Computed values

compound	space group	case	theory	remark	result
intermetallic Li$_2$Ca$_6$Tl	P$\bar{6}$2m	-	DFT-r2SCAN	the magnetic order is undecided	magnetization M 0.09 μB per atom
Ta$_2$MnIr$_2$NiZn$_2$	P$\bar{4}$m2	-	DFT-PBEsol	-	atomic volume 13.8 Å³ per atom
C2/m TaAs2(10-1) on I41/amd HfSiO4(101)	-	-	r2SCAN+rVV10	this method failed a lab check: work of separation	work of separation 0.68 J m-2
C$_{12}$H$_8$Br$_2$MnN$_4$	Pnnm	-	r2SCAN+rVV10	-	Curie-Weiss temperature θ$_{CW}$ -21 K
Rb$_2$PtS$_2$ (001) grown on Gd$_2$O$_3$ (110)	-	-	r2SCAN+rVV10 with HSE06 band edges	4f levels left out	valence band step from Gd$_2$O$_3$ to Rb$_2$PtS$_2$ 1.78 eV; conduction band step from Gd$_2$O$_3$ to Rb$_2$PtS$_2$ -1.21 eV
calcium lead tungsten oxide (Ca$_2$PbWO$_6$)	C2/m	-	DFT-HSE06	doubtful: the cell and its end members may not have kept one structure	formation energy referenced to the C2/m phases of Ca$_3$WO$_6$ and Pb$_3$WO$_6$ 58.99 meV atom⁻¹
ZrSiO$_4$	I4$_1$/amd	substitutional F on the O site	DFT-HSE06	the host may rearrange around F_O(-1)	total magnetization for charge state q = -1 0 μB
intermetallic Fe$_5$Co$_6$Zn	Immm	-	DFT-r2SCAN	-	density of states at the Fermi energy 0.15 per eV per atom
intermetallic LaMgCu$_2$	R$\bar{3}$m	-	DFT-r2SCAN	-	lanthanum 5d density of states at the Fermi energy per eV per lanthanum atom 1.52; lanthanum 4f density of states at the Fermi energy per eV per lanthanum atom 0.12; copper 3d density of states at the Fermi energy per eV per copper atom 0.086
CdIn2GeN4	I-42m	on the lattice of ZnIn2GeN4	DFT-r2SCAN	-	calculated smallest direct gap 0.767 eV
AgMnF4	I41md	-	r2SCAN+U	-	electric field gradient (EFG) V$_{zz}$ at silver nuclei 7.73 ×10²¹ V/m²; η$_Q$(Ag) 0.10; electric field gradient (EFG) V$_{zz}$ at manganese nuclei -0.74 ×10²¹ V/m²; η$_Q$(Mn) 0.84; magnitude of the Mn quadrupole coupling constant 5.90 MHz; highest NQR transition frequency for Mn 1.60 MHz
Sn2NbTe2	I4/mmm	-	rVV10	-	mass density 7.322 g/cm³; mean nearest-neighbor separation 3.037 Å; cell parameter a 3.798 Å; unit cell dimension c 18.41 Å; mean bond length between the Sn site and its 9 nearest neighbours 3.085 Å